Q: What does PET-OMat-S+D3(BJ) (machine-learned potential) give for ordered Sc₀.₅Al₀.₅N in P4̄m2, #115 ((001) biaxial strain, ε = +2%)?
A: The lattice thermal conductivity at 300 K, averaged over x, y and z is 79.62 W m⁻¹ K⁻¹, the κ_L (⊥ c, 300 K) is 91.74 W m⁻¹ K⁻¹, the lattice thermal conductivity in the c direction at 300 K is 55.39 W m⁻¹ K⁻¹ and the mean κ_lat of the monoisotopic crystal at T = 300 K is 79.68 W m⁻¹ K⁻¹.